Simulation summary

Calculations on Au2AgCuIn2 (#5) with MACE-MPA-0 (machine-learned potential) yield a lowest optical-branch frequency at the BZ center (negative for an imaginary mode) of 23.31 1/cm.
With MACE-MPA-0 (machine-learned potential), we obtain for MoPAs (#36) a lowest optical-branch frequency at the BZ center (negative for an imaginary mode) of 124.1 1/cm.
Calculations on CuC2N3 (Cmcm) with r²SCAN+D3(BJ) yield a lowest optical-branch frequency at the BZ center (negative for an imaginary mode) of 14.40 1/cm.
Calculations on ordered CdS0.6Te0.4 (#119) with LDA yield a lowest optical-branch frequency at the BZ center (negative for an imaginary mode) of 24.50 1/cm.
With r2SCAN, we obtain for CrGeF6 (#2) (at the lattice parameters of CuGeF6) a lowest optical-branch frequency at the BZ center (negative for an imaginary mode) of 125.8 1/cm.
Calculations on PbHgSe2 (#12) with MACE-MPA-0 (machine-learned potential) yield a lowest optical-branch frequency at the BZ center (negative for an imaginary mode) of -61.80 1/cm.
With PBEsol, we obtain for CsLiZnO2 (#156) a lowest optical-branch frequency at the BZ center (negative for an imaginary mode) of 61.96 1/cm, a ⟨ε∞⟩ of 4.309 and a mean long-wavelength refractive index of 2.076.
Calculations on Cs2Na2STe (P4mm) with PET-OMat-S (machine-learned potential) yield a lowest optical-branch frequency at the BZ center (negative for an imaginary mode) of 42.50 1/cm, an average κL at 300 K of 0.492 W/(m·K), a κ_lat ⊥ c at 300 K of 0.568 W/(m·K), a lattice contribution to the c-axis thermal conductivity at 300 K of 0.342 W/(m·K) and an average κL at 300 K (isotopically pure) of 0.493 W/(m·K).
Calculations on ScAl2CNO (#166) (-1.5% uniaxial strain parallel to [11-20]) with SevenNet-l3i5+D3(BJ) (machine-learned potential) yield a lowest optical-branch frequency at the BZ center (negative for an imaginary mode) of 106.3 1/cm.
Calculations on Pt5Cu7 (#8) with SevenNet-0 (machine-learned potential) yield a lowest optical-branch frequency at the BZ center (negative for an imaginary mode) of 68.37 1/cm.
With HISS, we obtain for niobium diphosphide (#12) a lowest optical-branch frequency at the BZ center (negative for an imaginary mode) of 190.7 1/cm.
With HSE06, we obtain for Ti3Pt2Al (P4/mmm) a lowest optical-branch frequency at the BZ center (negative for an imaginary mode) of 65.20 1/cm.
With r2SCAN, we obtain for HgSnSe2 (#123) a lowest optical-branch frequency at the BZ center (negative for an imaginary mode) of -25.55 1/cm.
Calculations on Zr2MgIn (#65) with PBEsol yield a lowest optical-branch frequency at the BZ center (negative for an imaginary mode) of 92.37 1/cm, a λ of 0.299 and an electron mean free path at 300 K of 7.183 nm.
With r2SCAN, we obtain for Co2RhNi3Mg6 (#71) (+2% biaxial strain in (001), no Poisson relaxation) a lowest optical-branch frequency at the BZ center (negative for an imaginary mode) of 77.71 1/cm.
With MACE-MPA-0 (machine-learned potential), we obtain for Ti3TaO (#221) a lowest optical-branch frequency at the BZ center (negative for an imaginary mode) of -35.22 1/cm.